According to BLYP, Mg1 O1 (space group R-3m) has a unit cell volume (hexagonal axes) of 470.5 Å³ and a number of atoms in the cell of 48. At the PBEsol level, Cu3 Si2 Sr1 (space group P6/mmm) shows a conventional cell volume of 94.19 Å³, a number of formula units Z of 1 and a volume per atom of 15.70 Å³. At the LDA level, C6 Ge1 Si5 (space group P-4m2) shows a volume of the unit cell of 125.4 Å³ and a number of formula units Z of 1. At the rev-vdW-DF2 level, B3 ZnO shows a cell volume of 96.93 Å³ and a number of formula units Z of 4. According to PET-OMAD-S (machine-learned potential), Ti2RuRh5 (space group I4/mmm) has a cell volume of 219.1 Å³ and a number of atoms in the cell of 16. According to PET-OMat-S (machine-learned potential), Co1 Fe1 Pt2 (space group P4/mmm) (remark: not the ground state) has a conventional cell volume of 52.39 Å³ and a number of formula units Z of 1. At the r2SCAN+rVV10 level, As1 Cs1 Mg1 S3 (space group P21/m) shows a unit cell volume of 330.7 Å³ and a number of atoms in the cell of 12. At the PBEsol level, CrCo2Ge (space group Cmmm) shows a unit cell volume of 91.62 Å³ and a number of atoms in the cell of 8. According to PBE, Mg1 Pb2 S2 Se1 (space group P3m1) has a unit-cell volume (Z = 1) of 149.7 Å³. According to r2SCAN, Cl34 La12 O1 (space group Pm) has a volume of the conventional unit cell of 1287 Å³ and a number of atoms in the cell of 47. At the MS-PBEl level, N2 Si1 Sr1 (space group Cmce) shows a cell volume V (32 atoms) of 449.8 Å³ and a volume per atom of 14.06 Å³. At the r2SCAN level, C2 Cr2 Mo1 (space group Pnma) shows a unit-cell volume (Z = 4) of 191.8 Å³. At the r2SCAN+rVV10 level, Bi1 K1 Mo1 O8 W1 (space group I-4) shows a unit cell volume of 335.3 Å³ and a number of atoms in the cell of 24. At the rev-vdW-DF2 level, HS (space group Fm-3m) shows a unit cell volume of 77.14 Å³ and a number of formula units Z of 4. According to r2SCAN, Al1 Cr1 Ni6 (space group P4/mmm) has a unit cell volume (Z = 1) of 87.36 Å³. At the PBE+D3(BJ) level, HfSTe (space group P3m1) shows a unit-cell volume of 75.38 Å³, a number of atoms in the cell of 3 and a volume per atom of 25.13 Å³. At the SCAN level, KCdCO3F (space group P-6m2) shows a unit cell volume (Z = 1) of 97.14 Å³. According to MACE-MPA-0 (machine-learned potential), Mg3ZnO4 (space group Pm-3m) has a unit cell volume of 78.30 Å³ and a number of atoms in the cell of 8. At the PBEsol level, Co1 Cr3 (space group Pm-3n) shows a cell volume V of 87.29 Å³, a number of atoms in the cell of 8 and a volume per atom of 10.91 Å³. At the PBEsol level, C4 Si1 Sn7 (space group P3m1) shows a volume of the unit cell of 248.2 Å³ and a number of formula units Z of 1. According to r2SCANh, Ga2 In1 P1 Sb2 (space group I-4m2) has a volume of the unit cell of 329.6 Å³ and a number of atoms in the cell of 12. According to HSE06, Ta1 Zr4 (space group P-1) (remark: doubtful: it relaxed to a cell whose proportions differ from the given one's by over 8%) has a volume of the conventional unit cell (5 atoms) of 111.0 Å³ and a volume per atom of 22.20 Å³. According to optB88-vdW, Co1 Mn3 Pb2 V2 (space group R3m) has a unit cell volume (hexagonal axes, 24 atoms) of 337.9 Å³. At the PET-OMAD-S (machine-learned potential) level, Al1 Pb1 Ti6 (space group P-3m1) shows a unit-cell volume of 272.7 Å³ and a number of formula units Z of 2.